Calculated properties

Ti8C2N5 (space group P41212), dilute Cu solute by DFT (r2SCAN) => Cu impurity relaxation volume Ω_rel 8.5 Å3